First-principles data

| Compound | Space group | Functional | Result |
|---|---|---|---|
| Ni2In-type Mg₂Sn | P6₃/mmc | DFT (PBE) | unit cell volume (6 atoms) 138.8 Å³ |
| Cu2GaAlO4 | P-3m1 | DFT-LDA | conventional cell volume 81.40 Å³; number of formula units Z 1; volume per atom 10.18 Å³ |
| RbTe | P6₃/mmc | vdW-DF-cx | volume of the conventional unit cell (4 atoms) 180.0 Å³; volume per atom 45.01 Å³ |
| Pt₇Cu₂Zn₁₁ | P4/mmm | r2SCAN meta-GGA | volume of the unit cell (Z = 1) 277.6 Å³ |